According to HSE06+D3(BJ), orthorhombic I₄Br₃F in Imm2 has a mean electron effective mass of 0.74 m_e.
According to r2SCAN+rVV10, β-Hg(IO₃)₂ has a mean electron effective mass of 2.00 m_e.
According to r2SCAN, trigonal Ba₇Cu₃H₁₇ in P31c has a mean electron effective mass of 1.40 m_e.
According to LDA, rhombohedral Sr₂CaAsPO₈ in R3m has a mean electron effective mass of 0.47 m_e.
According to r2SCAN+rVV10, monoclinic SrSnI₄ in C2/m has a mean electron effective mass of 0.46 m_e.
At the WC level, BaSnSb2O8 in P-3m1 shows a mean electron effective mass of 0.33 m_e.
According to optPBE-vdW, monoclinic Ge₅STe₄ in C2/m (remark: doubtful) has a mean electron effective mass of 0.05 m_e.
According to r2SCAN, orthorhombic ZnGeN₂ in Pna2₁ has a mean electron effective mass of 0.21 m_e.